- Ta6Mo5Mn in Immm: DFT-r2SCAN magnetic moment 0.00 μB per formula unit